First-principles data

Q: What does r2SCAN give for Ti5Ir4 (space group P-3m1) (remark: the magnetic order is undecided)?
A: The net moment per formula unit is 0.74 μB.

Q: What does r²SCAN+U give for ZnMnF6 (space group R-3)?
A: The net moment per formula unit is 3.00 μB.

Q: What does r²SCAN+rVV10 give for AlF<sub>4</sub>Tl (space group P4/mmm, no. 123)?
A: The net moment m per formula unit is 0.00 μ_B.

Q: What does r²SCAN+rVV10 give for SeTe<sub>2</sub>Zn<sub>3</sub> (space group Imm2, no. 44)?
A: The total magnetic moment is 0.00 μB per formula unit.